First-principles data

Sr3LaSi8 (P-4m2)
functional: r2SCAN
ρλ product along the least favorable axis: 57.6 ×10⁻¹⁶ Ω m²

LaNi6Ga4 (P-6m2)
functional: r2SCAN
ρλ product along the least favorable axis: 17.0 ×10⁻¹⁶ Ω m²

Ru4AlSi3 (I4/mmm)
functional: r2SCAN
ρλ product along the least favorable axis: 15.2 ×10⁻¹⁶ Ω m²

CaAu2Sn2 (P4/nmm)
functional: r2SCAN
ρλ product along the least favorable axis: 18.1 ×10⁻¹⁶ Ω m²

SrRh3Cu2 (P6/mmm)
functional: r2SCAN
ρλ product along the least favorable axis: 25.8 ×10⁻¹⁶ Ω m²

NdNi2Al3 (P6/mmm)
functional: r2SCAN
ρλ product along the least favorable axis: 12.3 ×10⁻¹⁶ Ω m²

Ca3Ni4Ge4 (Immm)
functional: r2SCAN
ρλ product along the least favorable axis: 40.8 ×10⁻¹⁶ Ω m²

Ta2RuPt (P4/mmm)
functional: r2SCAN
ρλ product along the least favorable axis: 6.87 ×10⁻¹⁶ Ω m²

La2ScAu3Al4 (P-4m2)
functional: r2SCAN
ρλ product along the least favorable axis: 32.6 ×10⁻¹⁶ Ω m²

Ca2RhIrO6 (C2/m)
functional: r2SCAN
ρλ product along the least favorable axis: 501 ×10⁻¹⁶ Ω m²
current spin polarization: -100 %

ThNi2P2 (Pnma)
functional: r2SCAN
ρλ product along the least favorable axis: 31.9 ×10⁻¹⁶ Ω m²

Ti5MnFe6 (Immm)
functional: r2SCAN
ρλ product along the least favorable axis: 14.5 ×10⁻¹⁶ Ω m²
current spin polarization: 11 %